r²SCAN+rVV10 gives AuTe2F in #8 a formation energy from the elements of -0.68 eV atom⁻¹. r²SCAN predicts that Cs5Au4F in I4 has a zz component of the F electric-field-gradient tensor in its principal axis system of -0.072 ×10²¹ V/m² and an asymmetry parameter η of the F EFG tensor of 0.00. HSE06 + SOC predicts that electrons in NbIrS4 in #31 has a Seebeck coefficient (1e+18 cm⁻³ doping, 300 K) of -628 uV/K, a Seebeck coefficient (1e+19 cm⁻³ doping, 300 K) of -430 uV/K, a Seebeck coefficient (1e+20 cm⁻³ doping, 300 K) of -234 uV/K and a Seebeck coefficient (1e+21 cm⁻³ doping, 300 K) of -58 uV/K. HSE06 gives the H interstitial (H_i) in CaLaGa3S7 in #4 a (+1/−1) thermodynamic transition level above the valence band edge of 2.06 eV and a (+1/−1) thermodynamic transition level below the conduction band edge of 1.27 eV. WC predicts that Pb5C3Ge2 in #119 has an atomic volume of 24.1 Å^3/atom. r²SCAN predicts that NdS2 in P21/c (at 300 K) has a lattice thermal conductivity of 3.1 W m-1 K-1, a lattice thermal conductivity κ_pure of isotopically pure material of 3.1 W m-1 K-1, a lattice thermal conductivity of a polycrystal with 100 nm grains of 2.2 W m-1 K-1, a lattice heat diffusivity of 1.8 mm²/s, a ρc_v of 1.72 MJ/(m³ K) and a heat-capacity-weighted anharmonic phonon linewidth as a percentage of frequency of 1.7. r²SCAN gives CaTiIr2Al in #119 a compression modulus of 135 GPa. HSE06 predicts that a P–Sn defect pair (P_In–Sn_In) in indium monophosphide has an E_b for Fermi energy at the valence band edge (isolated defects minus complex) of -0.58 eV, an E_b for Fermi energy at mid-gap (isolated defects minus complex) of -0.44 eV, an E_b for Fermi energy at the conduction band edge (isolated defects minus complex) of 0.28 eV and an E_b for neutral defects (isolated defects minus complex) of 0.28 eV. the study of doping limits (r²SCAN, against HSE06's band edges) predicts that HgGa4As4S in #160 has an upper limit of the Fermi level under n-type doping, measured down from the CBM of -0.08 eV, a VBM-referenced Fermi energy at the hole-doping limit of 0.63 eV and a lesser of the p-type doping limit above E_V and the n-type doping limit below E_C of -0.08 eV. GFN1-xTB (tight binding) gives aluminium arsenide in #136 (uniaxial strain ε = -1.2% along [110]) an energy difference ΔE with respect to the unstrained lattice of 0.550 meV/atom and a stress along the uniaxial loading direction (positive for tension) of -0.616 GPa. r²SCAN with HSE06 band edges gives an O monovacancy (V_O) in AuAsO4 in #15 (8f site at (0.18, 0.09, 0.78), in equilibrium with the host's decomposition products) (remark: further charges may be stable) a formation energy (E_F = E_g/2) of 1.27 eV. r²SCAN gives CrGa4Ge in #12 a D_calc of 6.10 g/cm³, an E_hull (compound itself excluded from the hull) of 51 meV/atom, a cohesive energy E_c of 3.16 eV atom⁻¹ and a total DOS at the Fermi energy of 0.14 per eV per atom.